{"formula": "C₄HfSi₂W", "sg": "P3m1", "case": "P3m1 ordering, 30% unlike pairs", "xc": "MS-PBEl", "volume [Å³ per atom]": 12.4}